compound & space group & theory & volume-specific absorption cross-section σ$_{abs}$/V of a small sphere in H₂O (400–700 nm) [μm²/μm³] & volume-specific absorption cross-section σ$_{abs}$/V of a small sphere in H₂O (700–1350 nm) [μm²/μm³] \\
\hline
Mg$_{8}$Ag$_{6}$Zn & R-3, No. 148 & DFT (r2SCAN) & 21 & 3.5 \\